Calculated properties

Crystal & Space group & System & Functional & Remark & Result \\
\hline
Ti2LaNaO6 & P4/mmm, tetragonal & -1.6% uniaxial strain along [110] & AM05 & - & computed band gap 1.93 eV \\
amorphous hafnium magnesium oxide (Hf0.94Mg0.06O1.94) & - & - & r2SCAN+rVV10 & a learned potential made the glass & Cahill-Watson-Pohl minimum thermal conductivity at T = 300 K 0.93 W/m-K; Cahill minimum lattice thermal conductivity κ_min at high temperature 1.0 W/m-K; vL 4.90 km s⁻¹; shear-wave velocity VS 2.50 km s⁻¹ \\